First-principles data

| Crystal | Space group | Method | Volume [Å³ per atom] |
|---|---|---|---|
| Pd3V2O8 | R-3m | r2SCAN+U | 13.3 |